cubic ScHO (F-43m, No. 216); r²SCAN; unit-cell volume: 117.1 Å³; number of atoms in the cell: 12
trigonal Mg2Pt2Sn (P-3m1, No. 164); PBE; unit-cell volume (5 atoms): 98.30 Å³; volume per atom: 19.66 Å³
Cu2Hg2SnSe5 (C2); r²SCAN; unit-cell volume (40 atoms): 1024 Å³; volume per atom: 25.59 Å³
monoclinic CoPt2Ni8 (C2/m, No. 12); r²SCAN; unit-cell volume: 253.8 Å³; number of formula units Z: 2
triclinic caesium tribromide (P-1, No. 2); B1WC; unit-cell volume: 378.1 Å³; number of atoms in the cell: 8; volume per atom: 47.26 Å³
orthorhombic K2HgF4 (Fdd2, No. 43); r²SCAN; unit-cell volume: 887.0 Å³; number of atoms in the cell: 56; volume per atom: 15.84 Å³
trigonal SrCaS2O8 (P-3m1, No. 164); MACE-MPA-0 (machine-learned potential); unit-cell volume: 186.5 Å³; number of formula units Z: 1
KNaZn2As2 (P-3m1); r²SCAN; unit-cell volume: 142.5 Å³; number of formula units Z: 1
NaCaBO3 (C2/c); PBEsol; unit-cell volume: 294.1 Å³; number of formula units Z: 4; volume per atom: 12.25 Å³
tetragonal Hf2Zr2NbN5 (I4mm, No. 107); MACE-MPA-0 (machine-learned potential); unit-cell volume (20 atoms): 235.7 Å³
orthorhombic MgCdTe2 (Pmc2_1, No. 26); PBEsol; unit-cell volume: 270.2 Å³; number of formula units Z: 2
cubic diplatinum silicide (Fm-3m, No. 225); r²SCAN; unit-cell volume (Z = 4): 184.7 Å³